First-principles data

Ge5As2Te8 (space group P-3m1); r²SCAN+rVV10; distance to the convex hull: 37 meV per atom; cohesive energy: 3.11 eV/atom; electronic density of states at the Fermi level N(EF): 0.004 per eV per atom; unrenormalized Sommerfeld coefficient γ0: 0.1 mJ/(mol K²); ρ: 6.33 g/cc; ΔEf with SOC: -0.006 eV/atom; vs experiment: density = 6.31 g/cm³ (trigonal, X-ray density)
EuZrSb2 (space group R-3m); r²SCAN+rVV10; distance to the convex hull: 0.0 meV per atom; cohesive energy: 4.55 eV/atom; electronic density of states at the Fermi level N(EF): 0.39 per eV per atom; unrenormalized Sommerfeld coefficient γ0: 3.64 mJ/(mol K²); ρ: 7.07 g/cc; ΔEf with SOC: -1.069 eV/atom
NbWB2 (space group Amm2); DFT-r2SCAN; distance to the convex hull: 0.0 meV per atom; cohesive energy: 7.33 eV/atom; electronic density of states at the Fermi level N(EF): 0.36 per eV per atom; unrenormalized Sommerfeld coefficient γ0: 3.40 mJ/(mol K²); ρ: 11.44 g/cc; ΔEf with SOC: -0.622 eV/atom
perovskite SrIrO3; DFT-r2SCAN; specific heat c at T = 300 K: 0.322 J/(g K); electronic specific heat Cel: 1.5 J/(mol K)
VP4 (space group C2/c); PBEsol+DMFT; coefficient of the T-linear term in the electronic heat capacity: 8.815 mJ/(mol K²)
amorphous Si–Ba–B–O–N (23 at.% Si, 14 at.% Ba, 4.1 at.% B, 44.1 at.% O and 14.7 at.% N); r²SCAN+rVV10 (remark: a learned potential made the glass); S_vib(300 K): 2.25 k_B per atom; zero-point energy (ZPE): 90.0 meV per atom
Ba2Au4SnBi3 (space group P-4m2); r²SCAN+rVV10; distance to the convex hull: 26 meV per atom; cohesive energy: 3.65 eV/atom; electronic density of states at the Fermi level N(EF): 0.31 per eV per atom; unrenormalized Sommerfeld coefficient γ0: 7.2 mJ/(mol K²); ρ: 10.76 g/cc; ΔEf with SOC: -0.553 eV/atom
Y2PtGe6 (space group Amm2); DFT-r2SCAN; distance to the convex hull: 94 meV per atom; cohesive energy: 4.70 eV/atom; electronic density of states at the Fermi level N(EF): 0.23 per eV per atom; unrenormalized Sommerfeld coefficient γ0: 4.86 mJ/(mol K²); ρ: 7.41 g/cc; ΔEf with SOC: -0.563 eV/atom
LaRuP (space group P213); DFT-r2SCAN; distance to the convex hull: 109 meV per atom; cohesive energy: 5.64 eV/atom; electronic density of states at the Fermi level N(EF): 0.39 per eV per atom; unrenormalized Sommerfeld coefficient γ0: 2.73 mJ/(mol K²); ρ: 7.23 g/cc
CuPSe (space group Pmn21); PBEsol+DMFT; coefficient of the T-linear term in the electronic heat capacity: 2.466 mJ/(mol K²)
ScNiSn (space group P-62m), (10-10) facet, 6.2-Å-thick slab; PBEsol+DMFT; coefficient of the T-linear term in the electronic heat capacity: 6.789 mJ/(mol K²)
MnB4 (space group Immm); PBEsol+DMFT; coefficient of the T-linear term in the electronic heat capacity: 10.570 mJ/(mol K²)
Nd2OsSi2 (space group C2/m); ab initio molecular dynamics (r²SCAN+rVV10, at a learned potential's melting point); enthalpy of fusion from ab initio molecular dynamics: 154.0 kJ/mol; solid-to-liquid volumetric change at the melting point: 6.4 %; AIMD crystal volume at the calculated melting temperature: 22.62 Å³/atom; melt density from ab initio molecular dynamics at the calculated melting temperature: 7.38 g/cc; electronic DOS at EF of the melt from ab initio molecular dynamics at the calculated melting temperature: 0.66 per eV and atom
Y2RuSn (space group P4/mmm); DFT-r2SCAN; distance to the convex hull: 108 meV per atom; cohesive energy: 5.01 eV/atom; electronic density of states at the Fermi level N(EF): 0.38 per eV per atom; unrenormalized Sommerfeld coefficient γ0: 3.56 mJ/(mol K²); ρ: 7.06 g/cc; ΔEf with SOC: -0.557 eV/atom
Mn3Pd5 (space group Cmmm); DFT-r2SCAN; Cv (T = 50 K): 60.0 J/(mol K); Cv (T = 100 K): 136.0 J/(mol K); Cv (T = 200 K): 180.0 J/(mol K); Cv (T = 298 K): 190.4 J/(mol K); Cv (T = 600 K): 196.8 J/(mol K); Cv (T = 1000 K): 198.4 J/(mol K)
Zr2FeSi2 (space group Immm); DFT-r2SCAN; distance to the convex hull: 29 meV per atom; cohesive energy: 5.86 eV/atom; electronic density of states at the Fermi level N(EF): 0.52 per eV per atom; unrenormalized Sommerfeld coefficient γ0: 6.10 mJ/(mol K²); ρ: 6.00 g/cc